With revPBE, we obtain for SrAg2Al2 intermetallic in I4/mmm a volume of the unit cell of 234.2 Å³ and a number of atoms in the cell of 10.

With r²SCAN, we obtain for RhIrPt2 intermetallic in F222 a unit cell volume (Z = 4) of 233.5 Å³.

Calculations on potassium lithium niobium oxide (KLiNb2O6) in R3m with PBE yield a volume of the unit cell (hexagonal axes, 30 atoms) of 513.3 Å³.

With CHGNet 0.3.0 (machine-learned potential), we obtain for cobalt rhodium fluoride (CoRhF6) in R-3 a unit-cell volume (hexagonal axes, Z = 3) of 308.8 Å³ and a volume per atom of 12.87 Å³.

With AM05, we obtain for rock-salt zinc telluride a unit cell volume (8 atoms) of 180.5 Å³ and a volume per atom of 22.56 Å³.

With HSE06, we obtain for Ca14HgCdO16 in P4/mmm a unit cell volume of 440.3 Å³ and a number of atoms in the cell of 32.

Calculations on cubic rubidium selenide with PBEsol yield a unit cell volume of 503.5 Å³ and a number of atoms in the cell of 12.

Calculations on In5AlN3As3 in P31m with PET-OMAD-S (machine-learned potential) yield a unit cell volume of 242.5 Å³ and a number of atoms in the cell of 12.

With r²SCAN, we obtain for lithium platinum phosphide (Li3Pt2P) in I41/amd a volume of the conventional unit cell (Z = 4) of 303.8 Å³.

With MACE-MPA-0 (machine-learned potential), we obtain for silver gold sulfide (Ag3AuS2) in R-3m a cell volume (hexagonal axes) of 472.2 Å³ and a number of atoms in the cell of 18.

With PBEsol, we obtain for indium aluminum phosphide (InAl3P4) in P-43m a unit cell volume of 172.4 Å³ and a number of formula units Z of 1.

With CHGNet 0.3.0 (machine-learned potential), we obtain for Sc3CoC4 in Immm a volume of the conventional unit cell (Z = 2) of 178.8 Å³.

With r²SCAN, we obtain for Sr2Na4Se3S in Cm a cell volume V of 537.4 Å³ and a number of formula units Z of 2.

With HSE06, we obtain for ilmenite-type zinc metastannate in R-3 a volume of the unit cell (hexagonal axes) of 342.6 Å³ and a number of formula units Z of 6.

With SevenNet-l3i5 (machine-learned potential), we obtain for Ga4As3Sb in Amm2 a unit cell volume of 403.0 Å³ and a number of atoms in the cell of 16.

Calculations on scandium aluminum oxide (Sc3AlO6) in R3 with PBE yield a unit cell volume (hexagonal axes, Z = 3) of 332.1 Å³.

Calculations on Sc2InGaO6 in P-6m2 with PBEsol yield a unit cell volume of 119.1 Å³, a number of formula units Z of 1 and a volume per atom of 11.91 Å³.

Calculations on Ta3SiN in Cmcm with r²SCAN yield a unit-cell volume of 277.6 Å³ and a number of atoms in the cell of 20.

Calculations on chalcopyrite copper gallium sulfide with revPBE+D3 yield a unit cell volume (Z = 4) of 291.0 Å³.

With PET-OMat-S (machine-learned potential), we obtain for barium iron oxide (Ba2FeO3) in Immm a cell volume V (Z = 2) of 218.5 Å³.

With r²SCAN, we obtain for Sc5SiS4 in I4/m a conventional cell volume of 366.0 Å³ and a number of atoms in the cell of 20.

With TM, we obtain for CuTaN2 (copper tantalum nitride) in I41/amd a unit-cell volume of 175.6 Å³ and a number of atoms in the cell of 16.

Calculations on LaYGaSn intermetallic in Amm2 with HSE06 yield a unit cell volume (Z = 2) of 224.4 Å³ and a volume per atom of 28.06 Å³.

With SevenNet-0 (machine-learned potential), we obtain for NiPdAs in P-62m a unit cell volume (Z = 3) of 127.0 Å³.